Simulation summary

AgZnAl2 (R3m) by r2SCAN meta-GGA => net magnetic moment 0.00 μB per atom
Hf$_{10}$B$_5$Se$_6$ (P$\bar{3}$m1) by r2SCAN meta-GGA => net magnetic moment 0.00 μB per atom
Mo$_2$Co$_3$Rh$_3$ (Amm2) by r2SCAN meta-GGA => net magnetic moment 0.00 μB per atom
beta-GaAlO$_3$ by r2SCANh => net magnetic moment 0.00 μB per atom